Calculated properties

r2SCAN+rVV10 run on anti-CdCl2-type cesium monoxide finished: hole effective mass in the ab plane = 3.0 m₀, m_h* along c = 2.9 m₀